{"compound": "monoclinic C12H8N4S4Zn", "space_group": "C2/c", "system": "(1 1 0) slab, H termination above S (out of CS), S, C (out of CS), S and C", "method": "r²SCAN+rVV10", "tensile surface stress τ averaged over in-plane directions [N/m]": 0.1}
{"compound": "rhombohedral KAsF6", "space_group": "R-3m", "system": "(11-20) slab, 2 F termination above KAsF2", "method": "DFT-r2SCAN", "tensile surface stress τ averaged over in-plane directions [N/m]": 0.2}